Computed values

Task: estimate the DFT-r2SCAN result for La2CoSn4 [Amm2].
Answer: shear modulus 36 GPa and Young's modulus 90 GPa

Q: What does DFT-r2SCAN give for Ti₃Cu₃C [Fd3̄m, cubic]?
A: The shear modulus is 83.4 GPa, the Young's modulus is 215 GPa, the Poisson ratio is 0.29, the density is 6.48 g/cm³, the hydrostatic bulk modulus is 172 GPa and the universal anisotropy index is 0.03.

Q: What does DFT-r2SCAN give for K2NaOBr [P4/mmm]?
A: The shear modulus is 17 GPa and the Young's modulus is 42 GPa.

Task: estimate the r2SCAN+U result for Co₂Ti₃Nb(PO₄)₆ [R3, rhombohedral].
Answer: shear modulus 56.4 GPa, Young's modulus 148 GPa, Poisson ratio 0.31, density 3.43 g/cm³, hydrostatic bulk modulus 128 GPa and universal anisotropy index 0.15

Task: estimate the DFT-r2SCAN result for MgIn2S4 [Fd-3m].
Answer: shear modulus 27.5 GPa, Young's modulus 73.3 GPa, Poisson ratio 0.33, density 4.03 g/cm³, hydrostatic bulk modulus 72.4 GPa and universal anisotropy index 1.3
Experimentally, it has a density of 4.132 g/cm³ (spinel, X-ray density).

Task: estimate the DFT-r2SCAN result for Nd₈O₉Se₃ [P2₁/m, monoclinic].
Answer: shear modulus 50 GPa and Young's modulus 126 GPa

Task: estimate the DFT-r2SCAN result for CuNb₃Se₆ [P6₃/mcm, hexagonal].
Answer: shear modulus 37.0 GPa, Young's modulus 94.3 GPa, Poisson ratio 0.28, density 6.62 g/cm³, hydrostatic bulk modulus 66.5 GPa and universal anisotropy index 0.88

Q: What does DFT-r2SCAN give for ScTiN2 [I41/amd]?
A: The shear modulus is 191 GPa and the Young's modulus is 457 GPa.

Task: estimate the DFT-r2SCAN result for Ba₇Nb₆O₂₁ [R3̄m, rhombohedral].
Answer: shear modulus 71.3 GPa, Young's modulus 182 GPa, Poisson ratio 0.28, density 6.37 g/cm³, hydrostatic bulk modulus 136 GPa and universal anisotropy index 0.23

Q: What does DFT-r2SCAN give for SrIn₂O₄ [Fd3̄m, cubic]?
A: The shear modulus is 31 GPa and the Young's modulus is 86 GPa.

Q: What does r2SCAN+rVV10 give for Tl₃SbSe₃ [P2₁3, cubic]?
A: The shear modulus is 10.5 GPa, the Young's modulus is 27.5 GPa, the Poisson ratio is 0.31, the density is 7.65 g/cm³, the hydrostatic bulk modulus is 24.5 GPa and the universal anisotropy index is 0.53.

Task: estimate the r2SCAN+rVV10 result for In2Ga4O9 [C2/m].
Answer: shear modulus 67 GPa and Young's modulus 176 GPa

Task: estimate the r2SCAN+rVV10 result for Na₇Al₂Sb₅ [P2₁/m, monoclinic].
Answer: shear modulus 17.8 GPa, Young's modulus 44.6 GPa, Poisson ratio 0.25, density 3.67 g/cm³, hydrostatic bulk modulus 29.8 GPa and universal anisotropy index 0.30
Experiment gives Na7Al2Sb5 (monoclinic) a density of 3.6 g/cm³ (calculated from X-ray cell).

Task: estimate the DFT-r2SCAN result for ErNi₂Ge₂ [I4/mmm, tetragonal].
Answer: shear modulus 53.2 GPa, Young's modulus 141 GPa, Poisson ratio 0.32, density 9.15 g/cm³, hydrostatic bulk modulus 134 GPa and universal anisotropy index 0.22

Task: estimate the DFT-r2SCAN result for Sr₃MgRh₃ [Cmcm, orthorhombic].
Answer: shear modulus 24.4 GPa, Young's modulus 63.6 GPa, Poisson ratio 0.30, density 5.73 g/cm³, hydrostatic bulk modulus 52.8 GPa and universal anisotropy index 0.12

Q: What does DFT-r2SCAN give for Pd₂CuGa₆ [P3̄m1, trigonal]?
A: The shear modulus is 26 GPa and the Young's modulus is 73 GPa.

Task: estimate the r2SCAN+rVV10 result for HfV₂Se₆ [C2/m, monoclinic].
Answer: shear modulus 18.1 GPa, Young's modulus 46.6 GPa, Poisson ratio 0.28, density 6.15 g/cm³, hydrostatic bulk modulus 30.9 GPa and universal anisotropy index 5.8

Task: estimate the DFT-r2SCAN result for ZrTa₅C₅ [C2/m, monoclinic].
Answer: shear modulus 179 GPa and Young's modulus 445 GPa

Q: What does r2SCAN+rVV10 give for C₂₂H₃₆MnN₆O₁₂ [P1̄, triclinic]?
A: The shear modulus is 8.0 GPa, the Young's modulus is 20.8 GPa, the Poisson ratio is 0.30, the density is 1.60 g/cm³, the hydrostatic bulk modulus is 15.8 GPa and the universal anisotropy index is 2.7.

Q: What does DFT-r2SCAN give for Co₃Ni [P6₃/mmc, hexagonal]?
A: The shear modulus is 115 GPa, the Young's modulus is 294 GPa, the Poisson ratio is 0.28, the density is 9.22 g/cm³, the hydrostatic bulk modulus is 228 GPa and the universal anisotropy index is 0.17.

Task: estimate the r2SCAN+rVV10 result for RbLaSiS₄ [Pnma, orthorhombic].
Answer: shear modulus 9.3 GPa, Young's modulus 25.0 GPa, Poisson ratio 0.34, density 3.42 g/cm³, hydrostatic bulk modulus 26.3 GPa and universal anisotropy index 4.1
As measured, RbLaSiS4 (orthorhombic) has a density of 3.358 g/cm³ (single crystal, X-ray density).

Task: estimate the DFT-r2SCAN result for LaInTeO6 [P-31c].
Answer: shear modulus 53.6 GPa, Young's modulus 142 GPa, Poisson ratio 0.32, density 6.11 g/cm³, hydrostatic bulk modulus 127 GPa and universal anisotropy index 0.74

Task: estimate the r2SCAN+rVV10 result for Rb₄CaBr₆ [R3̄c, rhombohedral].
Answer: shear modulus 9.4 GPa, Young's modulus 23.5 GPa, Poisson ratio 0.26, density 3.56 g/cm³, hydrostatic bulk modulus 16.0 GPa and universal anisotropy index 0.21

Q: What does DFT-r2SCAN give for LaSc₂Cu₆ [P6/mmm, hexagonal]?
A: The shear modulus is 21.8 GPa, the Young's modulus is 60.2 GPa, the Poisson ratio is 0.38, the density is 6.60 g/cm³, the hydrostatic bulk modulus is 77.9 GPa and the universal anisotropy index is 0.39.